[GGA-PBE] K2TaBiO6 in P4/mmm: volume of the conventional unit cell (10 atoms) = 142.0 Å³
[r²SCAN] SnSc2SrO6 in #146: unit cell volume (hexagonal axes) = 385.1 Å³, number of formula units Z = 3
[GFN1-xTB (tight binding)] 1T-PtS2 in P-3m1: unit cell volume = 48.35 Å³, number of atoms in the cell = 3, volume per atom = 16.12 Å³
[r²SCAN] AuLiSb in #129: unit cell volume (Z = 2) = 134.3 Å³, volume per atom = 22.38 Å³
[r²SCAN] AuLa3N3 in #123: cell volume V = 129.2 Å³, number of formula units Z = 1
[r²SCAN] CuZn2O3 in Imm2: volume of the conventional unit cell = 121.6 Å³, number of formula units Z = 2
[r²SCAN] Ga3InZn in #8: cell volume (Z = 2) = 194.1 Å³
[PET-OMAD-S (machine-learned potential)] Sr2SH2 in #164: cell volume = 101.9 Å³, number of formula units Z = 1
[optB86b-vdW] AlB3N4 in #187: unit-cell volume = 85.40 Å³, number of formula units Z = 1
[r²SCAN] LaAu3O6 in P21/m: volume of the unit cell (Z = 2) = 285.0 Å³
[PET-OMat-S (machine-learned potential)] fluorite calcium fluoride: unit cell volume = 167.9 Å³, number of atoms in the cell = 12, volume per atom = 13.99 Å³
[r²SCAN+U] Ca3V2O8 (calcium orthovanadate) in #12: cell volume V = 336.7 Å³, number of formula units Z = 2
[rev-vdW-DF2] AlIBr4Cl4 in #1: conventional cell volume = 327.3 Å³, number of atoms in the cell = 10, volume per atom = 32.73 Å³
[revPBE] alpha-tungsten hexachloride (remark: it relaxed far from the starting structure): volume of the unit cell (hexagonal axes) = 1169 Å³, number of formula units Z = 3
[vdW-DF3-opt1] Zr3Sc2N4 in #164: conventional cell volume = 116.2 Å³, number of atoms in the cell = 9
[HSE] ordered Hf0.5Zr0.25Ti0.25GeO4 in #25: volume of the conventional unit cell = 255.8 Å³, number of atoms in the cell = 24, volume per atom = 10.66 Å³
[r²SCAN] ZrLa2CaO6 in #14: unit cell volume (Z = 2) = 292.0 Å³
[r²SCAN] VMg4O5 in #87: cell volume V = 189.2 Å³, number of atoms in the cell = 20
[PBE+D3(BJ)] Sb2Te3 (antimony telluride) in #62: conventional cell volume (20 atoms) = 633.0 Å³
[r²SCAN] RbAu in P-1: unit cell volume (8 atoms) = 269.6 Å³
[r²SCAN] Cs2NiF5 in P4/mmm: volume of the unit cell (8 atoms) = 166.7 Å³
[PET-OMat-S (machine-learned potential)] Ir4CrV3Zr8 in #221: unit cell volume (16 atoms) = 283.1 Å³
[HSE] CdPt2B in #164: conventional cell volume = 58.46 Å³, number of atoms in the cell = 4
[r²SCAN] double perovskite barium nickel tungstate: unit cell volume (40 atoms) = 525.6 Å³
[GGA-PBEsol] BiLiK2 in #63: cell volume V = 582.0 Å³, number of formula units Z = 4
[r²SCAN] Ir2Sr3O8 in #11: cell volume V = 385.8 Å³, number of atoms in the cell = 26, volume per atom = 14.84 Å³
[HSE] TaInCd2O6 in #14: unit cell volume (20 atoms) = 244.4 Å³
[r²SCAN] Au6PdCo2 in #12: unit cell volume (18 atoms) = 290.8 Å³, volume per atom = 16.16 Å³
[GGA-PBEsol] Mn2CaP2 in #139: unit cell volume (Z = 2) = 143.6 Å³
[GGA-PBEsol] AlGaInSb3 in #156: unit cell volume (Z = 1) = 185.0 Å³
[GGA-PBE] Ca2NCl (calcium nitride chloride) in #164: cell volume V = 78.35 Å³, number of formula units Z = 1
[GGA-PBEsol] InTi2N in #166: volume of the unit cell (hexagonal axes, Z = 3) = 169.2 Å³